{"formula": "6H-carborundum", "xc": "GGA-PBEsol", "conventional cell volume [Å³]": 124.7, "number of formula units Z": 6}
{"formula": "NbMo3O8", "sg": "P1", "xc": "r2SCAN+rVV10", "conventional cell volume (Z = 1) [Å³]": 133.3}
{"formula": "TaNTe", "sg": "P4/nmm", "xc": "rVV10", "conventional cell volume [Å³]": 117.8, "number of atoms in the cell": 6}
{"formula": "K2Sc2B2TeO10", "sg": "P2_1/c", "xc": "r2SCAN meta-GGA", "conventional cell volume (Z = 2) [Å³]": 394.1}
{"formula": "MgAu2F8", "sg": "C2/m", "xc": "rVV10", "conventional cell volume (22 atoms) [Å³]": 309.9}
{"formula": "MoPt5", "sg": "Cmmm", "xc": "EAM (force field)", "conventional cell volume (12 atoms) [Å³]": 182.5}
{"formula": "K4BrCl3", "sg": "Im-3m", "xc": "GGA-PBE", "conventional cell volume [Å³]": 470.0, "number of formula units Z": 2, "volume per atom [Å³]": 29.38}
{"formula": "Pd2AuCu3Sn6", "sg": "R3", "xc": "GGA-PBEsol", "conventional cell volume (hexagonal axes, Z = 3) [Å³]": 700.8, "volume per atom [Å³]": 19.47}
{"formula": "Ba3CaMg2", "sg": "P4/mmm", "xc": "r2SCAN meta-GGA", "conventional cell volume (6 atoms) [Å³]": 277.8}
{"formula": "ZnScAlSe2Te2", "sg": "C2", "xc": "PET-MAD-S 1.6 (machine-learned potential)", "conventional cell volume (Z = 2) [Å³]": 414.3}
{"formula": "Al2SnO5", "sg": "Pnnm", "xc": "GGA-PBEsol", "conventional cell volume [Å³]": 402.3, "number of formula units Z": 4, "volume per atom [Å³]": 12.57}
{"formula": "cubic cadmium(II) selenide", "sg": "F-43m", "xc": "r2SCAN meta-GGA", "conventional cell volume [Å³]": 231.2, "number of formula units Z": 4}
{"formula": "ScThS3", "sg": "Cmcm", "xc": "r2SCAN+rVV10", "conventional cell volume (20 atoms) [Å³]": 425.0}
{"formula": "Cd2HgSe2Te", "sg": "Cm", "xc": "r2SCAN meta-GGA", "conventional cell volume [Å³]": 373.7, "number of formula units Z": 2}
{"formula": "Ti2CO", "sg": "P4/mmm", "xc": "GGA-PBEsol", "conventional cell volume (4 atoms) [Å³]": 38.58}
{"formula": "Ag2CuZn", "sg": "P4mm", "xc": "HSE06 hybrid DFT", "conventional cell volume (4 atoms) [Å³]": 61.54, "volume per atom [Å³]": 15.39}
{"formula": "Ta3VN3", "sg": "Fmm2", "xc": "r2SCAN meta-GGA", "conventional cell volume [Å³]": 317.3, "number of atoms in the cell": 28}
{"formula": "Y2CuAl", "sg": "Fm-3m", "xc": "DFT-LDA", "conventional cell volume (16 atoms) [Å³]": 338.2, "volume per atom [Å³]": 21.14}
{"formula": "ZrVNiSi3", "sg": "Amm2", "xc": "HSE06 hybrid DFT", "conventional cell volume (Z = 2) [Å³]": 172.7, "volume per atom [Å³]": 14.39}
{"formula": "MnNbO4", "sg": "P-42_1m", "xc": "r2SCAN meta-GGA", "conventional cell volume [Å³]": 133.7, "number of atoms in the cell": 12}
{"formula": "TaNbSn", "sg": "Cmcm", "xc": "r2SCAN meta-GGA", "conventional cell volume [Å³]": 228.7, "number of formula units Z": 4}
{"formula": "La3Mg7In4", "sg": "C2/m", "xc": "r2SCAN+rVV10", "conventional cell volume (Z = 2) [Å³]": 730.8}
{"formula": "LiScS2", "sg": "I4_1/amd", "xc": "HSE06 hybrid DFT", "conventional cell volume (Z = 4) [Å³]": 283.0, "volume per atom [Å³]": 17.69}
{"formula": "Y2MgNi9", "sg": "R3m", "xc": "r2SCAN meta-GGA", "conventional cell volume (hexagonal axes) [Å³]": 488.9, "number of formula units Z": 3, "volume per atom [Å³]": 13.58}